DFT results

TaCO4 [Cmmm] by r2SCAN+rVV10 => cell volume V (Z = 4) 362.9 Å³